Crystal & Space group & System & Method & Remark & Formation energy with Fermi level in mid gap [eV] \\
\hline
Rh2ZnO4 spinel & - & Li_Zn center, under the most favorable growth conditions for the defect & r2SCAN with HSE06 band edges & further charges may be stable & -0.29 \\
InAuS & P2_1/c & Tm_In center, under the most favorable growth conditions for the defect & r2SCAN with HSE06 band edges & further charges may be stable & 2.20 \\
TiPdO4 & I4_1md & Ni_Ti center, in equilibrium with the host's decomposition products & r2SCAN with HSE06 band edges & further charges may be stable & 0.89 \\
ZnCaSrP2 & Cmc2_1 & O_P center, 4a site (0, 0.42, 0.8), most favorable growth conditions for the defect & r2SCAN with HSE06 band edges & further charges may be stable & 1.74 \\
BeCd3Te4 & I-42m & Cd_i center, under the most favorable growth conditions for the defect & r2SCAN+rVV10 with HSE06 band edges & further charges may be stable & 2.07 \\
K2SeBr6 & P4/mnc & O_Br center, 4e (0, 0, 0.24), μ_i from equilibrium with the host's decomposition phases & r2SCAN+rVV10 with HSE06 band edges & - & 0.63 \\
AuCuSe4 & P2_1/m & Vac_Cu center, under the most favorable growth conditions for the defect & r2SCAN with HSE06 band edges & - & 0.48 \\
MgBaTe2 & Pnma & F_Te center, 4c site (0.13, 0.25, 0.75), most favorable growth conditions for this defect & r2SCAN+rVV10 with HSE06 band edges & further charges may be stable & 0.53 \\